compound; symmetry; theory; result
MnTeSe4; C2/m; r2SCAN+rVV10; "E_exfol 20.0 meV Å⁻²; layer exfoliation energy (ΔE_exf) 82 meV per atom; interlayer binding energy for an energetically more favourable stacking 20.6 meV Å⁻²; work function W of the 2D sheet 5.28 eV; net moment μ_net of the free-standing layer 3 μB per formula unit"
Ba2NiGa; R3m; r2SCAN+rVV10; "E_exfol 35.7 meV Å⁻²; layer exfoliation energy (ΔE_exf) 145 meV per atom; monolayer density of states at the Fermi level 0.93 per eV per atom; work function W of the 2D sheet 2.62 eV; geometric thickness of one layer (without vdW radii) 4.11 Å"
LiTl(IO3)4; P-1; r2SCAN+rVV10; "E_exfol 36.8 meV Å⁻²; layer exfoliation energy (ΔE_exf) 65 meV per atom; exfoliation energy without layer relaxation 44.5 meV Å⁻²"
WMoS4; Cmm2; r2SCAN+rVV10; "E_exfol 20.8 meV Å⁻²; layer exfoliation energy (ΔE_exf) 60 meV per atom; interlayer binding energy for an energetically more favourable stacking 22.5 meV Å⁻²"
BiScSe3; R3m; r2SCAN+rVV10; "E_exfol 21.3 meV Å⁻²; layer exfoliation energy (ΔE_exf) 59 meV per atom; vacuum level difference between the two sides of the monolayer 1.16 eV; geometric thickness of one layer (without vdW radii) 6.61 Å"
CrPSe4; C2/m; r2SCAN+rVV10; E_exfol 17.81 meV Å⁻²
In2Se5; C2/m; r2SCAN+rVV10; "E_exfol 18.4 meV Å⁻²; layer exfoliation energy (ΔE_exf) 80 meV per atom; interlayer binding energy for an energetically more favourable stacking 18.8 meV Å⁻²; monolayer IP 5.71 eV"
Hf2SeS3; P-3m1; r2SCAN+rVV10; "E_exfol 17.9 meV Å⁻²; layer exfoliation energy (ΔE_exf) 69 meV per atom; monolayer IP 6.42 eV; E_vac − E_CBM (monolayer) 5.18 eV"